Computed values

- Fe3C-type Pd3Si: vdW-DF-cx cell volume V (Z = 4) 229.0 Å³
- cubic RbPtTe (P213, No. 198): r2SCAN unit cell volume (12 atoms) 374.5 Å³
- tetragonal InTaO4 (P4/m, No. 83): r2SCAN unit-cell volume 381.4 Å³, number of atoms in the cell 24, volume per atom 15.89 Å³
- orthorhombic Y2Fe2In (Cmmm, No. 65): PBEsol unit cell volume 200.4 Å³, number of formula units Z 2, volume per atom 20.04 Å³
- BAl2N3 (Immm): LDA unit cell volume (Z = 2) 86.91 Å³
- orthorhombic Fe3NiB2 (Fmm2, No. 42): r2SCAN cell volume V (24 atoms) 216.0 Å³
- stannite Cu2ZnGeSe4: revTPSS unit cell volume (16 atoms) 348.8 Å³
- orthorhombic Rh4Cu2Ag3 (Immm, No. 71): LDA cell volume V (Z = 2) 248.2 Å³, volume per atom 13.79 Å³
- tetragonal ordered Ge0.25Sn0.75 (P-4m2, No. 115): PET-MAD-S 1.6 (machine-learned potential) volume of the conventional unit cell 129.2 Å³, number of atoms in the cell 4
- FeCoTe2 (P-3m1): HSE06 volume of the conventional unit cell 70.27 Å³, number of formula units Z 1
- orthorhombic Co4Ni3 (Immm, No. 71): r2SCAN unit cell volume (14 atoms) 149.0 Å³
- LaRhCuGa2 (P4/nmm): r2SCAN unit cell volume (Z = 2) 184.6 Å³